Calculated properties

| Crystal | Symmetry | Case | Functional | Remark | Result |
|---|---|---|---|---|---|
| Al4Ta3 | I4/mmm | same cell size and shape as Mo3Al4 | r²SCAN | - | ⟨dNN⟩ 2.666 Å; average distance from the Ta site to its 14 nearest neighbors 2.887 Å |
| Ba2Bi2Mg | Cmc2_1 | hole carriers | HSE06 + SOC | - | absolute Seebeck coefficient S(T = 300 K) at doping level N = 1e+18 cm⁻³ 375 μV/K; absolute Seebeck coefficient S(T = 300 K) at doping level N = 1e+19 cm⁻³ 205 μV/K; absolute Seebeck coefficient S(T = 300 K) at doping level N = 1e+20 cm⁻³ 92 μV/K; absolute Seebeck coefficient S(T = 300 K) at doping level N = 1e+21 cm⁻³ 15 μV/K |
| NiSSn | Pca2_1 | - | r²SCAN | - | resistivity–mean free path product along the worst axis 264 ×10⁻¹⁶ Ω m² |
| PdRhZn2 | P4/mmm | - | r²SCAN | - | volume-specific absorption cross-section σ_abs/V of a small sphere in H₂O (400–700 nm) 20 μm²/μm³; volume-specific absorption cross-section σ_abs/V of a small sphere in H₂O (700–1350 nm) 6.1 μm²/μm³ |
| C11H14N2OS | P-1 | - | r²SCAN+rVV10 shifted to the HSE06 gap | - | RI at 589 nm (vibration direction 35° from a) 1.74; principal refractive index at 589 nm (axis inclined 44° to c) 1.84; n (λ = 589 nm, E at 41° to b) 1.90 |
| Ni5Sn2Y | Immm | - | r²SCAN | - | cell volume per atom 15.8 Å³ per atom |
| double perovskite CaMoO6Sr2 | - | F substituting for O, 4e site (0.36, 0.23, 0.05) | r²SCAN with HSE06 band edges | further charges may be stable | unpaired electron number in the q = +1 state 0.00; unpaired electron number in the q = 0 state 1 |
| PtSc3Zn | Cmcm | - | r²SCAN | - | mean-field estimate of the ordering temperature 442 K; Curie–Weiss θ 419 K; magnon bandwidth 683 meV |